DFT results

Compound, Symmetry, Method, Result
PdPt6Sb, P4/mmm, r²SCAN, energy above hull 68 meV/atom; cohesive energy 5.18 eV/atom; states at Fermi level 1.15 per eV per atom; unenhanced Sommerfeld coefficient 21.60 mJ/(mol K²); density 18.34 g/cm³; formation energy with spin-orbit coupling -0.073 eV/atom
BaNi2Zn, R-3m, r²SCAN, energy above hull 0.0 meV/atom; cohesive energy 3.35 eV/atom; states at Fermi level 0.64 per eV per atom; unenhanced Sommerfeld coefficient 6.00 mJ/(mol K²); density 6.44 g/cm³
Sr2Pd3AuGa4, P-4m2, r²SCAN, energy above hull 32 meV/atom; cohesive energy 3.78 eV/atom; states at Fermi level 0.48 per eV per atom; unenhanced Sommerfeld coefficient 11.2 mJ/(mol K²); density 7.93 g/cm³; formation energy with spin-orbit coupling -0.716 eV/atom
Sr2ZnNbO6, C2/m, r²SCAN, energy above hull 69 meV/atom; cohesive energy 5.51 eV/atom; states at Fermi level 0.30 per eV per atom; unenhanced Sommerfeld coefficient 7.1 mJ/(mol K²); density 5.68 g/cm³